Simulation summary

## monoclinic Ca2NiSi2 [C2/m]
r2SCAN results
perceptual lightness L*: 74
CIE 1976 a* coordinate: -5
b*: 6
C*: 8

## triclinic CuTiPSe5 [P-1], Al at the Ti position, Wyckoff position 2i (0.23, 0.5, 0.5), at the chemical potential limit that most favours the defect
r2SCAN+rVV10 with HSE06 band edges results
remark: further charges may be stable
defect formation energy at mid-gap: 0.32 eV

## 3R delafossite YCuO2, F at the O position, optimal growth conditions for forming the defect
r2SCAN with HSE06 band edges results
remark: further charges may be stable
formation energy (charge +1, Fermi level at VBM): 0.33 eV
formation energy (charge 0, Fermi level at VBM): 2.82 eV
formation energy (charge -1, Fermi level at VBM): 5.55 eV

## tetragonal Sc2WO6 [P42/mnm], N at the O position, 8j site at (0.31, 0.31, 0.35)
r2SCAN with HSE06 band edges results
unpaired-electron count n_unp at a net charge of 0: 1
unpaired-electron count n_unp at a net charge of -1: 0.00

## orthorhombic Tl2PbNiF6 [Pmmn]
r2SCAN+U results
main component Vzz of the EFG tensor at Tl: -1.81 ×10²¹ V/m²
EFG asymmetry (Tl): 0.03
main component Vzz of the EFG tensor at Pb: -8.26 ×10²¹ V/m²
EFG asymmetry (Pb): 0.88
main component Vzz of the EFG tensor at Ni: 0.40 ×10²¹ V/m²
EFG asymmetry (Ni): 0.06

## PbAc3Ga5O14 [P321]
r2SCAN+SOC results
spin-splitting energy ΔE (VB): 35 meV
SOC-induced conduction-band spin splitting: 0.00 meV

## monoclinic HfSe2S [P21/m]
optB86b-vdW results
vacuum-level shift from one side of a freestanding layer to the other: 0.00 eV

## Ba2PdAuAl4 [Amm2]
r2SCAN results
minimum Pd–Al interatomic distance: 2.55 Å
minimum Au–Al interatomic distance: 2.60 Å
minimum Ba–Pd interatomic distance: 3.32 Å
minimum Ba–Au interatomic distance: 3.38 Å

## trigonal ZrPt2Se6 [P-3m1], at 8 GPa
r2SCAN+D3(BJ) results
volume per atom: 20 Å³/atom

## orthorhombic Hf4O [Fdd2]
r2SCAN results
real part of the dielectric constant at a wavelength of 633 nm: 5.7
imaginary part of the dielectric function at 633 nm: 22

## triclinic CaSi2B2O8 [P-1]
a fit to the RPA's screening (on r2SCAN's bands) results
inverse screening length μ: 1.55 Å⁻¹

## PrRh3C [Pm-3m]
HSE06 results
300 K conductivity-to-relaxation-time ratio (undoped): 170 ×10¹⁸ per Ω m s
600 K conductivity-to-relaxation-time ratio (undoped): 170 ×10¹⁸ per Ω m s
900 K conductivity-to-relaxation-time ratio (undoped): 170 ×10¹⁸ per Ω m s

## tetragonal Cd4SSe2Te [I-42m]
r2SCAN results
remark: doubtful
c-axis component of the lattice thermal conductivity tensor at 300 K: 5.142 W m⁻¹ K⁻¹

## monoclinic Ge3MoF9 [Cc]
r2SCAN+U shifted to the HSE06 gap results
n∞: 1.65
high-frequency dielectric constant: 2.73
589 nm refractive index: 1.69
optical anisotropy Δn in the long-wavelength limit: 0.028
optical anisotropy Δn (589 nm): 0.032
constringence: 26

## film of tetragonal HfO2(100) on Sc2S3(001)
r2SCAN+rVV10 results
interface separation energy: 1.67 J/m²
minimum distance across the interface d_min: 1.96 Å
interfacial dipole shift: -0.65 eV

## Au4ZnCdO8 [F-43m]
optB88-vdW results
remark: doubtful: the cells may be in different spin or electronic states, so their differences needn't come from the stated change
mean density of states in a window of roughly ±0.4 eV centred on EF: 0.882 states/eV per atom

## tetragonal BiGa2AlN4 [I-4]
HSE06 results
volume per atom: 13 Å³/atom

## orthorhombic Sr5Ta2O10 [Cmc21]
r2SCANh results
remark: without LO-TO splitting
highest-frequency Γ mode without LO–TO splitting: 827 1/cm

## CrAl3 [C2/m]
r2SCAN results
DOS at the Fermi level: 0.38 per eV per atom

## orthorhombic Ba2LaO3 [Immm]
r2SCAN results
bulk elastic modulus: 88 GPa

## Al2TiO5(010) covered by cubic CdSe(110)
r2SCAN+rVV10 with HSE06 band edges results
valence-band edge of CdSe above that of Al2TiO5: 2.46 eV
conduction-band edge of CdSe above that of Al2TiO5: -0.869 eV

## GeSeS [P21/c]
r2SCAN+rVV10 results
main component Vzz of the EFG tensor at Ge: 2.17 ×10²¹ V/m²
EFG asymmetry (Ge): 0.18
size of the Ge NMR quadrupolar coupling CQ: 10.3 MHz
highest NQR transition frequency for Ge: 1.71 MHz
main component Vzz of the EFG tensor at Se: -40.8 ×10²¹ V/m²
EFG asymmetry (Se): 0.45

## rhombohedral SrAg4Sb2 [R-3m], conduction-band electrons
HSE06+SOC results
S at carrier concentration 1e+18 cm⁻³ and T = 600 K: -27 μV/K
S at carrier concentration 1e+19 cm⁻³ and T = 600 K: -27 μV/K
S at carrier concentration 1e+20 cm⁻³ and T = 600 K: -29 μV/K
S at carrier concentration 1e+21 cm⁻³ and T = 600 K: -32 μV/K

## orthorhombic Rb2LiTaTe4 [Fddd]
r2SCAN+rVV10 results
ΔE_hull: 30 meV per atom
atomization energy per atom: 3.60 eV per atom
density ρ: 4.74 g/cm3
DFT+SOC formation energy: -0.897 eV per atom

## monoclinic Li2V6O13 [C2/m]
r2SCAN results
density ρ: 3.80 g/cm3
E_hull (compound itself excluded from the hull): 51 meV per atom
atomization energy per atom: 5.82 eV per atom
DOS at EF: 0.32 per eV per atom

## trigonal tellurium [P3121], interstitial Li atom
HSE06 results
(+/0) CTL below the CBM: 0.00 eV

## TaNb2AlB8 [P6/mmm]
r2SCAN results
mean Ta Bader volume: 11.2 Å^3
mean Nb Bader volume: 11.7 Å^3
mean Al Bader volume: 4.3 Å^3
mean B Bader volume: 8.7 Å^3

## Bi2InTaO7 [Imma]
r2SCAN results
shear elastic modulus: 74 GPa
E: 192 GPa

## trigonal K2Bi2SnSe6 [P-31m]
r2SCAN+rVV10 shifted to the HSE06 gap results
calculated optical absorption onset relative to Eg: 0.50 eV
direct-transition absorption onset at α = 10 × 10⁴ cm⁻¹: 2.79 eV
coefficient of direct absorption for 589 nm light: 2.9 per μm
ideal solar cell efficiency η (thickness L = 0.5 μm, direct absorption): 18.0 %

## orthorhombic CsNaHgS2 [Cmme]
r2SCAN+rVV10 results
pressure derivative of the band gap: 79.1 meV/GPa
calculated dE_g/d ln V: -1.56 eV
calculated volume deformation potential of the minimum direct band gap: -1.78 eV
hydrostatic bulk modulus: 19.7 GPa

## A15 Mo3Ge (110) [Pm-3n]
PBEsol results
work function φ: 4.6 eV

## monoclinic hafnium(IV) oxide, C at the O position next to F at the O position
HSE06 results
remark: C_O–F_O(+5) may not be converged
pair binding energy ((C_O–F_O)^{5+} from C_O^{4+} + F_O^{+}, positive if bound): -0.98 eV